Calculated properties

Within r²SCAN+rVV10, BaSr4O5 (C2/m) is found to have a net moment of 0.00 μB/formula unit.
orthorhombic Mo₃S₁₀V₂ (Cmcm) was studied in r²SCAN+rVV10 (remark: the magnetic order is undecided), where its net moment equals 1.31 μB/formula unit.